| crystal | symmetry | functional | unit cell volume (hexagonal axes) [Å³] | number of formula units Z | volume per atom [Å³] |
|---|---|---|---|---|---|
| Co3Ni2AgIn2 | R3m | r²SCAN | 340.9 | 3 | 14.21 |